First-principles data

compound; symmetry; system; theory; result
C28H24CoN4O10; P-1, triclinic; -; r²SCAN+rVV10; mh* along [10−1] 27 m_e
In5Sn; C2, monoclinic; -; GGA-PBEsol; E_f 0.01 eV atom⁻¹
Ba11Ti8O26(O2); Pmmm, orthorhombic; -; r²SCAN+U+rVV10; "mean surface energy of the equilibrium morphology 0.72 J/m^2; fractional area of the dominant set of symmetry-equivalent faces on the Wulff polyhedron 59 %"
Zn6S3Se2Te; P3m1, trigonal; +0.75% biaxial strain in the (0001) plane; r²SCAN; minimum optical phonon frequency ω_min at the Γ point (imaginary modes negative) 32.81 cm-1
Y6C2ON2; C2/m, monoclinic; -; r²SCAN; worst-axis ρ0λ 64.3 ×10⁻¹⁶ Ω m²
FrHPO3F; P-1, triclinic; -; r²SCAN; E_f -2.27 eV atom⁻¹
NaAlTe2; P-3m1, trigonal; -; r²SCAN; calculated electronic band gap 1.03 eV
SnGe3O8; Immm, orthorhombic; native O interstitial (O_i); HSE; luminescence band width at 300 K for capture of an electron by the defect with charge +1 0.79 eV